Simulation summary

Formula  Space group  System  Method  Remark  Result  experimental value
ZrPtSi2  P21/m  -  r2SCAN meta-GGA  -  lattice parameter a 3.760 Å; lattice parameter b 3.916 Å; c lattice constant 9.119 Å  -
(101) V4MnFe3 surface  P-4m2  -  r2SCAN meta-GGA  -  surface formation energy 2.41 J m⁻²  -
Cs2Zn3S4  Ibam  -  r2SCAN+rVV10  -  per-axis rms displacement of Cs atoms from equilibrium at 0 K 0.047 Å; per-axis rms displacement of Zn atoms from equilibrium at 0 K 0.048 Å; per-axis rms displacement of S atoms from equilibrium at 0 K 0.054 Å  -
BaCaAmSbO6  C2/c  -  r2SCAN meta-GGA  -  number of 5p electrons per barium atom in filled states 5.9; VBM-referenced center of mass of the occupied Ba 5p partial DOS -12.56 eV; number of 6d electrons per americium atom in filled states 1.3; VBM-referenced center of mass of the occupied Am 6d partial DOS -4.52 eV; number of 5f electrons per americium atom in filled states 6.3; VBM-referenced center of mass of the occupied Am 5f partial DOS -0.79 eV  -
Hf2VS4Te2  C2/m  sheet, 2 layers  PBEsol+DMFT  -  largest long-lived d-shell local moment in the paramagnetic state 1.835 μ_B; instantaneous d-shell moment (maximum over sites) 2.322 μ_B; quasi-particle mass in units of the bare band mass 3.089  -
PbCdMn2F8  Cmmm  -  r2SCAN+U  -  largest spin magnetic moment in an atom-centered sphere 4.24 μ_B  -
ZrV  P4/nmm  -  r2SCAN meta-GGA  -  resistivity × MFP, worst axis 17.2 ×10⁻¹⁶ Ω m²  -
Pd6PtAg2  C2/m  -  r2SCAN meta-GGA  metallic, and in good metals electrons carry most of the heat  K/μ 3.51; longitudinal sound velocity vL 4.27 km s⁻¹; transverse acoustic velocity 1.94 km s⁻¹; Debye velocity 2.19 km s⁻¹; TD 261 K; amorphous limit of the lattice thermal conductivity 0.73 W/m-K  -
Yb2MoN4  Pnma  -  r2SCAN meta-GGA  the magnetic order is undecided  net magnetic moment μ 0.00 μB/atom  -
Ni3As2O8  P-1  -  r2SCAN meta-GGA  -  theoretical E_gap 1.69 eV  -
Rb2KPaO4  P2/m  -  HSE06 hybrid DFT  -  theoretical E_gap 4.30 eV  -
gamma-Si3N4  Fd-3m  on the r2SCAN structure  HSE06 hybrid DFT  -  theoretical E_gap 4.74 eV  band gap = 4.8 eV (c (cubic))
AgCuPS4  I-4  -  r2SCAN meta-GGA  -  wavenumber of the lowest-lying optical phonon at the Brillouin zone centre (negative if imaginary) 48.92 cm^-1  -
SiO2  Ama2  under an applied pressure of 16 GPa  r2SCAN0  -  theoretical E_gap 9.51 eV  SiO2 (amorphous, fused silica) at ambient pressure: band gap = 9.0 eV (298 K)
Ba5Zn2Sn  I4/mcm  -  r2SCAN meta-GGA  -  number of 5p electrons per tin atom in filled states 4.4; centre of gravity of the occupied Sn 5p states with respect to the Fermi energy -1.16 eV  -
CaZn2P2  P-3m1  -  r2SCAN meta-GGA  -  principal component of the electric field gradient at the calcium site -0.073 ×10²¹ V/m²; EFG asymmetry parameter η at the Ca site 0.00; absolute value of eQV_zz/h at the calcium nucleus 0.073 MHz; highest ν_NQR(Ca) 0.016 MHz; principal component of the electric field gradient at the zinc site 1.62 ×10²¹ V/m²; EFG asymmetry parameter η at the Zn site 0.00  -
La3Pd3Au2  P-62m  -  r2SCAN meta-GGA  -  average interband ε₂ between 800 and 2500 nm 38  -
Pt2PdIn4  R-3m  -  PET-OMAD-S (machine-learned potential)  -  formation energy -0.41 eV per atom  -
Nd2CuGe2O8  Cm  -  HSE06 hybrid DFT  4f moments left out  maximum magnitude of the atomic-sphere moment μ(Cu) 0.72 μ_B  -
La3NiRh6Pt2  R-3m  -  r2SCAN meta-GGA  -  perceptual lightness L* 82; CIELAB red-green coordinate a* 1; CIELAB b* (+ yellow, − blue) 4; C*ab 4  -
Ag2CuMnO4  P2/m  at 300 K  r2SCAN+U  -  median mean free path of heat carriers 20 nm; median vg of heat-carrying phonons 2.9 km s⁻¹; median lifetime of the phonons responsible for heat conduction 7.4 ps  -
Fe3As  Cmcm  double counting: fixed, bands: r2scan, kelvin: 600  r2SCAN+DMFT at 600 K with a fixed double counting, paramagnetic, with an assumed rate for phonons  -  ρ(T = 600 K) calculated within DMFT 151 micro-ohm cm; thermopower S (DMFT, PM phase, 600 K) -6 μV/K  -
Ba2LaGaS5  P-1  -  r2SCAN+rVV10  -  electron effective mass m* 0.70 mₑ  -
Sc6Mg5Al  Cmmm  -  r2SCAN meta-GGA  metallic, and in good metals electrons carry most of the heat  K/μ 1.56; longitudinal sound velocity vL 6.36 km s⁻¹; transverse acoustic velocity 3.74 km s⁻¹; Debye velocity 4.14 km s⁻¹; TD 437 K; amorphous limit of the lattice thermal conductivity 0.97 W/m-K  -
Nb3Mo9S6As2Se16  Cm  two solute atoms far from each other  OFR2  -  average DOS within approximately ±0.4 eV of the Fermi level 0.450 states/eV per atom  -
TaVAl  Imma  -  PBEsol+DMFT at 600 K with a fixed double counting, paramagnetic  -  paramagnetic DMFT band gap 0.0 eV; DMFT mass renormalization 1.10; DMFT Sommerfeld coefficient per mole of formula units 6.6 mJ/(mol K²); largest equal-time local moment along one axis in DMFT 1.87 μ_B; largest persistent on-site moment along one axis in the paramagnetic DMFT solution 0.20 μ_B  -
LuMoO4Br  P-1  -  r2SCAN shifted to the HSE06 gap  -  E_onset (direct absorption, α = 1/μm) 3.85 eV; theoretical offset of the absorption onset above the band gap 0.83 eV; E_onset (direct absorption, α = 10/μm) 4.33 eV; direct-transition absorption coefficient α(589 nm) 0.00 per μm; ideal solar conversion efficiency of a 0.5 micron thick PV cell without phonon-assisted absorption 0.5 %  -
In3I2Cl  I4/mmm  -  r2SCAN+rVV10  -  VBM-referenced center of mass of the occupied Cl 3p partial DOS -3.80 eV  -
C12H18F12FeN6Sb2  R-3  -  r2SCAN+rVV10  -  theoretical E_gap 2.97 eV  -
non-crystalline Sb21As10Se69  -  -  r2SCAN+rVV10  a learned potential made the glass; this method failed its lab check; its conductivities tend to be low  vibrational thermal conductivity at 100 K in the Allen–Feldman model 0.144 W/m-K; vibrational thermal conductivity at 150 K in the Allen–Feldman model 0.151 W/m-K; vibrational thermal conductivity at 200 K in the Allen–Feldman model 0.154 W/m-K; vibrational thermal conductivity at 250 K in the Allen–Feldman model 0.155 W/m-K; vibrational thermal conductivity at 400 K in the Allen–Feldman model 0.157 W/m-K; vibrational thermal conductivity at 500 K in the Allen–Feldman model 0.157 W/m-K  -
FeAuF6  R-3  biaxially strained by +1.6% in the (10-10) plane, cell otherwise fixed  MACE-MPA-0 (machine-learned potential)  without LO-TO splitting  highest-frequency Γ mode without LO–TO splitting 586 cm^-1  -
Zn2GeSiP4  I-4  Sb substitutional on Ge (SbGe)  r2SCAN with HSE06 band edges  -  number of unpaired electrons in the +1 charge state 0.00; number of unpaired electrons in the 0 charge state 1; number of unpaired electrons in the -1 charge state 0.00  -